Computed values

Crystal & Symmetry & Case & Theory & WF [eV] \\
\hline
LaAg2GaGe & P4/nmm & (112) surface & DFT (r2SCAN) & 3.92 \\
B2 AgYb(1 1 1) slab & - & top layer Ag, then Yb & DFT (r2SCAN) & 3.41 \\
Mg$_{8}$Ca$_{3}$Sr(10-11) slab & R3m & top layer Sr, then 3 Mg & DFT (r2SCAN) & 2.99 \\
ZnCo$_{2}$Ge(1 1 0) slab & P4/mmm & 6.0 Å film & DFT-PBEsol & 4.85 \\
Bi$_{4}$Ca$_{3}$Sr$_{2}$(1 1 -3) slab & P2$_{1}$/c & - & r2SCAN+rVV10 & 3.46 \\
IrRh$_{3}$Ge$_{4}$(1 0 -1) slab & Pm & top layer Ge, then Ge and RhIr & DFT (r2SCAN) & 4.95 \\
GaRh$_{2}$Ta(1 1 0) slab & P4/mmm & 4.1 Å film & r2SCAN+SOC & 4.47 \\
Au$_{2}$Ir$_{3}$La$_{6}$(1 0 -1) slab & C2/m & top layer La, then 2 La & DFT (r2SCAN) & 3.00 \\
La$_{8}$GeSe$_{3}$S$_{4}$(10-11) slab & R-3m & top layer Se$_{2}$S$_{2}$, then 4 La & r2SCAN+rVV10 & 5.56 \\
Ag$_{2}$Ba$_{6}$N(0 0 1) slab & P2$_{1}$/c & top layer Ba, then 2 Ag & DFT (r2SCAN) & 2.33 \\
Nb$_{2}$GeSiSb$_{2}$(1 0 0) slab & P-4m2 & top layer NbSiSb, then NbGeSb & DFT (r2SCAN) & 4.36 \\
YScAl4 & F-43m & (100) surface, ending in half a plane of Sc over 2 Al & DFT (r2SCAN) & 3.60 \\